| crystal | symmetry | functional | result |
|---|---|---|---|
| ScGe (scandium monogermanide) | Immm | DFT-r2SCAN | states at the Fermi level per eV per atom of its element (Sc 3d) 0.82; states at the Fermi level per eV per atom of its element (Ge 4s) 0.029; states at the Fermi level per eV per atom of its element (Ge 4p) 0.18 |
| AlAuSc2C | P4/mmm | DFT-r2SCAN | states at the Fermi level per eV per atom of its element (Sc 3d) 0.79; states at the Fermi level per eV per atom of its element (Au 5d) 0.088; states at the Fermi level per eV per atom of its element (Al 3p) 0.20; states at the Fermi level per eV per atom of its element (C 2p) 0.16 |
| Sn4PdIr3Sr2 | P-4m2 | DFT-r2SCAN | states at the Fermi level per eV per atom of its element (Sr 4d) 0.52; states at the Fermi level per eV per atom of its element (Ir 5d) 0.77; states at the Fermi level per eV per atom of its element (Pd 4d) 0.35; states at the Fermi level per eV per atom of its element (Sn 5s) 0.063; states at the Fermi level per eV per atom of its element (Sn 5p) 0.51 |
| Ga6Ge5 | R-3c | DFT-r2SCAN | states at the Fermi level per eV per atom of its element (Ga 4s) 0.00; states at the Fermi level per eV per atom of its element (Ga 4p) 0.002; states at the Fermi level per eV per atom of its element (Ge 4s) 0.00; states at the Fermi level per eV per atom of its element (Ge 4p) 0.004 |
| Pd5V | Amm2 | DFT-r2SCAN | states at the Fermi level per eV per atom of its element (V 3d) 1.81; states at the Fermi level per eV per atom of its element (Pd 4d) 0.59 |
| Ni3NbSi2 | C2/m | DFT-r2SCAN | states at the Fermi level per eV per atom of its element (Nb 4d) 1.47; states at the Fermi level per eV per atom of its element (Ni 3d) 0.64; states at the Fermi level per eV per atom of its element (Si 3p) 0.22 |
| Zn2AgNi | R-3m | DFT-r2SCAN | states at the Fermi level per eV per atom of its element (Ni 3d) 0.81; states at the Fermi level per eV per atom of its element (Ag 4d) 0.034; states at the Fermi level per eV per atom of its element (Zn 3d) 0.007 |
| Ni2TaHf3 | Fmm2 | DFT-r2SCAN | states at the Fermi level per eV per atom of its element (Hf 5d) 0.80; states at the Fermi level per eV per atom of its element (Ta 5d) 0.91; states at the Fermi level per eV per atom of its element (Ni 3d) 0.27 |
| ordered Hf0.5Zr1.5Pt | P4mm | DFT-r2SCAN | states at the Fermi level per eV per atom of its element (Hf 5d) 0.43; states at the Fermi level per eV per atom of its element (Zr 4d) 0.48; states at the Fermi level per eV per atom of its element (Pt 5d) 0.20 |
| TaTe4 (tantalum tetratelluride) | P4/mcc | r2SCAN+rVV10 | states at the Fermi level per eV per atom of its element (Ta 5d) 0.43; states at the Fermi level per eV per atom of its element (Te 5s) 0.012; states at the Fermi level per eV per atom of its element (Te 5p) 0.21 |
| Sc4InSiC2 | P-6m2 | DFT-r2SCAN | states at the Fermi level per eV per atom of its element (Sc 3d) 0.32; states at the Fermi level per eV per atom of its element (In 5s) 0.066; states at the Fermi level per eV per atom of its element (In 5p) 0.80; states at the Fermi level per eV per atom of its element (Si 3p) 0.34; states at the Fermi level per eV per atom of its element (C 2p) 0.027 |
| tetradymite-type Hf2PTe2 | R-3m | r2SCAN+rVV10 | states at the Fermi level per eV per atom of its element (Hf 5d) 0.46; states at the Fermi level per eV per atom of its element (P 3p) 0.075; states at the Fermi level per eV per atom of its element (Te 5s) 0.006; states at the Fermi level per eV per atom of its element (Te 5p) 0.18 |
| HfZrBiAs | P63mc | DFT-r2SCAN | states at the Fermi level per eV per atom of its element (Hf 5d) 0.41; states at the Fermi level per eV per atom of its element (Zr 4d) 0.51; states at the Fermi level per eV per atom of its element (Bi 6s) 0.005; states at the Fermi level per eV per atom of its element (Bi 6p) 0.037; states at the Fermi level per eV per atom of its element (As 4s) 0.001; states at the Fermi level per eV per atom of its element (As 4p) 0.020 |
| AlCu3Pt4 | I4/mmm | DFT-r2SCAN | states at the Fermi level per eV per atom of its element (Pt 5d) 0.33; states at the Fermi level per eV per atom of its element (Cu 3d) 0.23; states at the Fermi level per eV per atom of its element (Al 3p) 0.25 |
| CoLa3Si3 | P-1 | DFT-r2SCAN | states at the Fermi level per eV per atom of its element (La 5d) 0.55; states at the Fermi level per eV per atom of its element (La 4f) 0.067; states at the Fermi level per eV per atom of its element (Co 3d) 0.76; states at the Fermi level per eV per atom of its element (Si 3p) 0.22 |
| Au5Ba8 | C2/m | DFT-r2SCAN | states at the Fermi level per eV per atom of its element (Ba 5d) 0.82; states at the Fermi level per eV per atom of its element (Au 5d) 0.023 |